Calculated properties

crystal & symmetry & system & functional & remark & result \\
\hline
Pnma YF3(010) on Fm-3m HfO2(110) & - & - & r²SCAN+rVV10 with HSE06 band edges & - & valence band lineup (YF$_{3}$ measured from HfO$_{2}$) -3.63 eV; conduction band lineup (YF$_{3}$ measured from HfO$_{2}$) 1.26 eV \\
vanadium manganese boride VMn$_{2}$B$_{4}$ & Immm & - & r2SCAN & - & ρλ figure of merit along the worst transport axis 18.9 ×10⁻¹⁶ Ω m²; transport spin polarization -6 % \\
intermetallic WMo$_{2}$Al(010) surface & Ama2 & outermost layer WMo, subsurface 2 Mo & r2SCAN & - & WF 3.94 eV \\
half-Heusler yttrium palladium bismuthide & - & holes & HSE06 + spin-orbit coupling & - & maximum power factor per unit relaxation time (PF/τ) for Seebeck magnitudes ≥ 100 μV/K at 600 K 8.9 ×10¹⁰ W/(m K² s); maximum power factor per unit relaxation time (PF/τ) for Seebeck magnitudes ≥ 100 μV/K at 900 K 15 ×10¹⁰ W/(m K² s) \\
intermetallic Na$_{3}$Li$_{4}$Sn$_{2}$ & P$\bar{3}$m1 & - & r2SCAN & - & ρλ figure of merit along the worst transport axis 165 ×10⁻¹⁶ Ω m² \\
La2NiMnO6 & P21/c & - & r²SCAN+U & - & vibrational Helmholtz energy A$_{vib}$ at 50 K 60 meV atom⁻¹; vibrational Helmholtz energy A$_{vib}$ at 100 K 59 meV atom⁻¹; vibrational Helmholtz energy A$_{vib}$ at 200 K 49 meV atom⁻¹; vibrational Helmholtz energy A$_{vib}$ at 298 K 31 meV atom⁻¹; vibrational Helmholtz energy A$_{vib}$ at 600 K -60 meV atom⁻¹; vibrational Helmholtz energy A$_{vib}$ at 1000 K -237 meV atom⁻¹ \\
KLaSiS4 & P21 & - & r²SCAN+rVV10 and r²SCAN & - & highest longitudinal piezoelectric constant e 1.21 C m⁻²; largest longitudinal piezoelectric modulus d 24.9 pC/N; maximum shear piezoelectric response d$_{shear}$ 25.3 pC/N; magnitude of the piezoelectric charge constant under hydrostatic pressure 18.7 pC/N; longitudinal g$_{max}$ 139 mV m/N; maximum k_t² 16.0 % \\
(XeF$_{2}$)(IF$_{5}$) & I4/m & - & r²SCAN+rVV10 & - & bandgap pressure coefficient α$_{P}$ -94.5 meV/GPa; calculated ∂E$_{g}$/∂(ln V) 1.66 eV; calculated direct-gap volume deformation potential a$_{V}$ 1.39 eV; bulk modulus (K) 17.5 GPa \\
Y3Mg7Pt4 & C2/m & - & r2SCAN & - & volume-specific absorption cross-section σ$_{abs}$/V of a small sphere in H₂O (400–700 nm) 25 μm²/μm³; volume-specific absorption cross-section σ$_{abs}$/V of a small sphere in H₂O (700–1350 nm) 4.6 μm²/μm³ \\
iron cobalt arsenide FeCoAs$_{4}$ & P2/m & - & r2SCAN & - & Curie–Weiss θ 237 K \\
KLiTlP & R3m & - & HSE06 & - & E$_{f}$ -0.39 eV per atom \\
indium plutonium bromide In$_{2}$Pu$_{2}$Br$_{7}$ & Cmmm & - & r²SCAN+rVV10 & - & E$_{f}$ -1.48 eV per atom \\
calcium platinum copper germanide Ca$_{2}$Pt$_{4}$CuGe$_{3}$ & P$\bar{4}$m2 & - & r2SCAN & - & spectral width of the hyperbolic regime 0.00 eV; mean ε2 over 800–2500 nm (interband only, no Drude term) 33 \\
Ti2Pd2AlSb & I-42d & - & r2SCAN & - & K/μ 2.37; speed of longitudinal sound waves 5.51 km s⁻¹; transverse speed of sound 2.86 km s⁻¹; Debye velocity 3.20 km s⁻¹; Debye temperature (Θ$_{D}$) 359 K; theoretical minimum κ$_{L}$ 0.89 W/m·K \\
In3VSe4 & I-43m & - & PBEsol & - & calculated smallest valence-to-conduction band gap at the same k-point 1.117 eV \\
largely disordered CaHf gate electrode on a-Al$_{2}$O$_{3}$, interfacial oxygen 4.5 nm⁻² & - & - & r2SCAN & a learned potential made the glass & workfunction of the detached gate metal 2.857 eV \\
intermetallic HfIrSn(100) surface & F$\bar{4}$3m & - & r2SCAN & - & WF 4.14 eV \\
ZnSnAsP & I2$_{1}$2$_{1}$2$_{1}$ & P vacancy defect (Vac$_{\mathrm{P}}$) & r²SCAN with HSE06 band edges & further charges may be stable & zero-phonon transition energy for hole capture by the q = -1 defect 0.70 eV; relaxation energy E$_{rel}$ (hole capture, initial charge -1) 0.15 eV; average phonon energy for hole capture in charge state -1 17 meV; Huang–Rhys factor (lower bound) for hole capture in the -1 charge state 8.7; classical barrier height E$_{b}$ for nonradiative h⁺ capture at q = -1 0.52 eV; luminescence band maximum for radiative capture of a hole by the defect with charge -1 0.55 eV \\
CdIn2GeAs4 & I-42m & - & r²SCAN+rVV10 & - & formation energy relative to the convex hull 6 meV atom⁻¹; cohesive energy E$_{c}$ 3.11 eV per atom; crystallographic density D$_{x}$ 5.59 g/cc \\
intermetallic Pt$_{3}$Cu$_{7}$ & P$\bar{1}$ & neutral Cu vacancy defect (Vac$_{\mathrm{Cu}}$) (site 4 of 4), 30-atom cell & PBEsol & - & density of electronic states g(E) within roughly 0.4 eV on either side of the Fermi level 0.540 states/eV per atom \\
RaAgSF & P4/nmm & - & TASK & - & average electron effective mass 0.42 m_e \\
intermetallic TiPdAg$_{2}$ & P4mm & - & r2SCAN & - & elastic stiffness C11 190 GPa; elastic stiffness C12 66.7 GPa; elastic stiffness C13 108 GPa; elastic stiffness C33 150 GPa; elastic stiffness C44 58.0 GPa; elastic stiffness C66 20.6 GPa \\
La3Rh7P2 & Cmmm & - & r2SCAN & - & plasma frequency 3.21 eV; v$_{F}$,rms 3.97 ×10⁵ m/s; product of resistivity and mean free path 20.1 ×10⁻¹⁶ Ω m²; minimum plasma energy ħω_p 2.76 eV; maximum plasma frequency 3.83 eV; ρ × λ (best axis) 14.4 ×10⁻¹⁶ Ω m² \\
BaIn6Ga2 & P4/mmm & - & r2SCAN & - & plasma frequency 5.51 eV; v$_{F}$,rms 8.09 ×10⁵ m/s; product of resistivity and mean free path 14.0 ×10⁻¹⁶ Ω m²; minimum plasma energy ħω_p 4.31 eV; maximum plasma frequency 6.02 eV; ρ × λ (best axis) 11.9 ×10⁻¹⁶ Ω m² \\